r2SCAN run on Nd5Ir3 (space group P4/ncc) finished: average Bader volume of Nd = 21.7 Å3, average Bader volume of Ir = 32.7 Å3
r2SCAN run on Sn12Au3Pd8Ir (space group P2/m) finished: shear modulus μ = 32 GPa, Young modulus = 87 GPa